Computed values

Formula; Symmetry; Method; Remark; Result
Hf3TaS2Se6; P2/m; HSE06+D3(BJ); -; "unit-cell volume 264.8 Å³; number of formula units Z 1; volume per atom 22.06 Å³"
MgPtPd2; P4/mmm; PET-OMat-S (machine-learned potential); -; "unit-cell volume (4 atoms) 62.29 Å³; volume per atom 15.57 Å³"
MoPt9Al2; P4/mmm; r2SCAN meta-GGA; -; "unit-cell volume 179.3 Å³; number of atoms in the cell 12"
TbLaTe6; Amm2; PBE+D3(BJ); not the ground state; "unit-cell volume 482.2 Å³; number of atoms in the cell 16"